compound  space group  case  method  remark  result
tetragonal SnSiS4  I-4, no. 82  -  PET-OMAD-S (machine-learned potential)  -  atomic volume 25 Å^3/atom
tetragonal Ta4WRu3  I4/mmm, no. 139  -  r²SCAN  -  average volume of tantalum atoms by Bader partitioning 13.7 Å³; average volume of tungsten atoms by Bader partitioning 18.4 Å³; average volume of ruthenium atoms by Bader partitioning 18.2 Å³
Ta3Be2  P4/mbm  -  r²SCAN  -  (ρλ)_max (worst transport axis) 11.8 ×10⁻¹⁶ Ω m²
trigonal BaAlSiH  P3m1, no. 156  -  r²SCAN  -  highest polar longitudinal optical phonon frequency 1364 cm⁻¹
rhombohedral Tl6TeO6  R-3, no. 148  -  r²SCAN  -  distance to the convex hull 0.0 meV/atom; cohesive energy 3.37 eV atom⁻¹; ρ 9.51 g/cm³; DFT+SOC formation energy -0.850 eV atom⁻¹
Hf2Be2Tl  Cmmm  -  r²SCAN  -  magnitude of the Be quadrupole coupling constant 0.378 MHz; highest ν_NQR(Be) 0.190 MHz; EFG tensor eigenvalue Vzz for Tl -27.5 ×10²¹ V/m²; electric field gradient asymmetry η at the thallium nucleus 0.55
Ti2In5/diamond(100) interface  -  -  r²SCAN with HSE06 band edges  this method failed its lab check  Schottky barrier Φn 3.61 eV; Schottky barrier Φp 1.69 eV
orthorhombic NaBr·H2O  Pmma, no. 51  -  r²SCAN+rVV10  -  m*e (∥ layers) 0.42 m₀; electron DOS mass mde 0.39 m₀; effective density of states at the conduction band edge at 300 K 6.2e+18 per cm³; energy difference between the first and second conduction bands 1.37 eV; hole mass 2.9 m₀; hole eff. mass (in-plane) 2.9 m₀
AgNbSe2  P63/mmc  -  HSE06  -  computed Eg 0.0 eV
Hf2ZrGe2  P4/mbm  -  GGA-PBEsol  -  ΔEf -0.8 eV atom⁻¹
Al3TiN4  Pm-3m  dilute Cu solute  r²SCAN  it replaces Al; with a chemical potential of -2.23 eV for the replaced atom  heat of solution ΔH_sol from the pure element -0.42 eV
tetragonal CdPbSb2  I-42d, no. 122  -  revTPSS  doubtful: it includes the strain energy of another functional's geometry  ΔEf 0.2 eV atom⁻¹
trigonal MnCo3Ni4B4  P-3m1, no. 164  -  r²SCAN  -  incompressibility 209 GPa
triclinic C18H10Ca2CuO14  P-1, no. 2  -  r²SCAN+rVV10  without LO-TO splitting  highest phonon wavenumber at q = 0 (without LO–TO splitting) 3746 cm⁻¹
orthorhombic LaPdIn4  Cmcm, no. 63  -  r²SCAN+rVV10  -  ρ 8.22 g/cm³; decomposition energy (negative if stable) -12 meV/atom; cohesive energy 3.85 eV atom⁻¹; DOS at EF 0.31 per eV per atom
orthorhombic MnAlGe  Fdd2, no. 43  (110) facet  r²SCAN  -  E_surf 1.1 J/m2
Rh2FeAl  P4/mmm  -  r²SCAN  -  average volume of rhodium atoms by Bader partitioning 18.9 Å³; average volume of iron atoms by Bader partitioning 10.2 Å³; average volume of aluminum atoms by Bader partitioning 5.2 Å³
orthorhombic CsMg2Sn2As3  Pmmm, no. 47  -  revTPSS  doubtful: it includes the strain energy of another functional's geometry  ΔEf -0.4 eV atom⁻¹
KNa3Zn2Ge2  Pm  -  r²SCAN  -  interband transition threshold 0.47 eV; total solar absorptance of an opaque surface 58 %; visible light transmission (VLT) through a 10 nm film 21 %; spectral extent of optical hyperbolicity 0.00 eV; ⟨ε2^inter⟩ (800–2500 nm) 2.8
HfV8W3  P3m1  -  r²SCAN  -  atomic volume 15 Å^3/atom
W2VSi2Ge  Cmmm  -  GGA-PBEsol  -  wavenumber of the lowest-lying optical phonon at the Brillouin zone centre (negative if imaginary) -121.5 cm⁻¹
monoclinic Hf2Se3S3  Pm, no. 6  -  r²SCAN and r²SCAN+rVV10  -  highest polar longitudinal optical phonon frequency 524 cm⁻¹
orthorhombic Sc3Ir  Cmcm, no. 63  -  r²SCAN  -  atomic volume 21 Å^3/atom
monoclinic Li2WO3(TeO3)  P21/c, no. 14  -  r²SCAN  -  strongest IR peak position 643 cm⁻¹; maximum IR mode intensity 766 km/mol; total IR intensity 7531 km/mol; highest polar longitudinal optical phonon frequency 961 cm⁻¹